First-principles data

Within r²SCAN+rVV10, C6H4CsNO3 (P21/c) is found to have an elastic constant C44 of 2.6 GPa, an elastic constant C55 of 5.9 GPa, an elastic constant C66 of 10.0 GPa, an elastic constant C15 of -3.2 GPa, an elastic constant C25 of -1.3 GPa and an elastic constant C35 of -0.5 GPa.